Computed values

BaRu₂BP (I4mm), 99Ru Mössbauer parameters by r²SCAN => Ru IS vs. Ru metal -0.25 mm/s, Ru quadrupole interaction eQV_zz 0.96 mm/s, V_zz(Ru) 12.4 ×10²¹ V/m², η_Q(Ru) 0.17
Sc₃RuC₃ (Cmcm), 99Ru Mössbauer parameters by r²SCAN => Ru IS vs. Ru metal 0.31 mm/s, Ru quadrupole interaction eQV_zz -0.89 mm/s, V_zz(Ru) -11.5 ×10²¹ V/m², η_Q(Ru) 0.13
Nb6MoRu (Pm-3), 99Ru Mössbauer spectrum by r²SCAN => Ru IS vs. Ru metal 0.12 mm/s, Ru quadrupole interaction eQV_zz 0.00 mm/s
BaRuSi (P4/nmm), 99Ru Mössbauer parameters by r²SCAN => Ru IS vs. Ru metal -0.34 mm/s, Ru quadrupole interaction eQV_zz 0.76 mm/s, V_zz(Ru) 9.84 ×10²¹ V/m², η_Q(Ru) 0.00